Calculated properties

- Sc$_{2}$Ni$_{3}$ (space group Cmce): DFT (r2SCAN) cell volume (20 atoms) 298.8 Å³, volume per atom 14.94 Å³
- LaRh$_{2}$AsP (space group I4mm): DFT (LDA) cell volume (10 atoms) 174.1 Å³
- SrBi$_{2}$TiO$_{6}$ (space group R32): LAK cell volume (hexagonal axes) 505.6 Å³, number of atoms in the cell 30
- LiAlSi$_{2}$O$_{6}$ (space group C222): r²SCAN+D4 cell volume 258.8 Å³, number of formula units Z 2
- BaAu$_{2}$SiTe$_{3}$Se (space group Cm): rev-vdW-DF2 cell volume 481.6 Å³, number of atoms in the cell 16, volume per atom 30.10 Å³
- Y$_{3}$Ir$_{2}$Cu (space group P4/mmm): DFT (r2SCAN) cell volume 121.6 Å³, number of atoms in the cell 6
- ZrCu2P2 (space group P-3m1): DFT (r2SCAN) cell volume 76.95 Å³, number of formula units Z 1, volume per atom 15.39 Å³
- Al$_{2}$GaPAs$_{2}$ (space group Imm2): DFT (PBEsol) cell volume (12 atoms) 263.7 Å³, volume per atom 21.97 Å³
- Ge3Si6C (space group Cm): HISS cell volume (20 atoms) 369.5 Å³
- Li$_{2}$ZnIn (space group F$\bar{4}$3m): r²SCAN+rVV10 cell volume (Z = 4) 262.7 Å³
- Ba2MnSi2O7 (space group P-421m): r²SCAN+U cell volume (24 atoms) 375.8 Å³
- Ti$_{4}$SnSiN$_{2}$ (space group P$\bar{6}$m2): DFT (r2SCAN) cell volume 106.2 Å³, number of formula units Z 1
- Cs$_{2}$Zn$_{3}$S$_{4}$ (space group P4$_{2}$/mcm): hybrid DFT (HSE06) cell volume (18 atoms) 468.0 Å³, volume per atom 26.00 Å³
- TiTaAl$_{4}$ (space group P2/m): PET-OMat-S (machine-learned potential) cell volume 192.5 Å³, number of atoms in the cell 12
- Ce2N2Cl5 (space group Cmmm): PBEsol+D3(BJ)-ATM cell volume 448.7 Å³, number of formula units Z 2
- tetragonal Rh₂NiInB (space group P4/mmm, #123): OFR2 cell volume (Z = 1) 65.19 Å³, volume per atom 13.04 Å³
- AgHg$_{2}$GaS$_{4}$ (space group I$\bar{4}$): DFT (r2SCAN) cell volume (Z = 2) 379.2 Å³
- Hf$_{2}$TaCN (space group R3m): PET-MAD-S 1.6 (machine-learned potential) cell volume (hexagonal axes, Z = 3) 203.6 Å³
- CeC2 (space group I4/mmm): DFT (r2SCAN) cell volume (Z = 2) 89.42 Å³, volume per atom 14.90 Å³
- Y$_{3}$Ni$_{13}$B$_{2}$ (space group P6/mmm): DFT (r2SCAN) cell volume (18 atoms) 225.5 Å³
- LiH (space group Fm-3m): DFT (LDA) cell volume (Z = 4) 59.81 Å³
- Gd3Ag4Si6 (space group I4/mmm): PBE+U cell volume 506.2 Å³, number of atoms in the cell 26, volume per atom 19.47 Å³
- La$_{3}$MnPbO$_{8}$ (space group Cmcm): PBE+U cell volume (52 atoms) 847.1 Å³
- InTaTeO$_{5}$(TeO$_{3}$) (space group Pca2$_{1}$): DFT (r2SCAN) cell volume 638.4 Å³, number of formula units Z 4
- ZrPd$_{2}$Si$_{3}$ (space group I4/mmm): DFT (PBEsol) cell volume 382.1 Å³, number of atoms in the cell 24
- SrPdP$_{6}$ (space group C2/m): SOGGA cell volume (16 atoms) 320.1 Å³
- Tl2TaNbO6 (space group R3): hybrid DFT (HSE06) cell volume (hexagonal axes) 615.6 Å³, number of atoms in the cell 30, volume per atom 20.52 Å³
- HfZrTi$_{2}$Se$_{8}$ (space group Pmm2): DFT (PBEsol) cell volume 281.1 Å³, number of formula units Z 1
- 6H-zinc(II) sulfide (space group P6$_{3}$mc): PET-OMAD-S (machine-learned potential) cell volume 230.7 Å³, number of formula units Z 6
- 1T-hafnium(IV) selenide (space group P$\bar{3}$m1): optB88-vdW cell volume (3 atoms) 77.19 Å³
- CaAgSe$_{2}$ (space group P2$_{1}$/c): DFT (r2SCAN) cell volume 369.6 Å³, number of formula units Z 4
- Sr$_{2}$FeInO$_{5}$ (space group Ima2): r²SCANh cell volume (Z = 4) 526.3 Å³